Calculated properties

## amorphous As–Sb–Te–Se (25 at.% As, 5 at.% Sb, 28.7 at.% Te and 41.3 at.% Se)
a learned potential results
ρ: 4.864 g/cm^3
atomic density (N): 31.145 atoms/nm³
average number of nearest neighbors per atom: 2.364